DFT results

Co3PtSe8 (C2/m) | r²SCAN+rVV10 | L* (CIELAB colour): 75 | redness (a*): -1 | colour coordinate b*: -3 | metric chroma C*_ab: 3
zinc blende CuI, structure relaxed with r2SCAN+rVV10 | HSE06 with spin-orbit coupling | calculated E_g: 2.49 eV; vs measured: band gap 3.0 eV
LaIr6Sn4 (P-6m2), neutral vacancy on the Sn sublattice (9-fold site), 33-site supercell, all Δμ = 0 relative to the elemental phases | r2SCAN | formation energy: 1.87 eV
Ca2V2O7 (C2/m), F replacing O, Wyckoff site 4i, x = 0.39, y = 0, z = 0.71 | r²SCAN with HSE06 band edges (remark: further charges may be stable) | zero-phonon line for hole capture in charge state 0: 3.10 eV | reorganization energy for hole capture by the q = 0 defect: 0.96 eV | mean phonon energy E_ph for capture of a hole by the 0 charge state: 89 meV | Huang–Rhys factor (lower bound) for hole capture in the 0 charge state: 10.9 | classical hole capture barrier (q = 0): 1.18 eV | luminescence band maximum for radiative capture of a hole by the defect with charge 0: 2.13 eV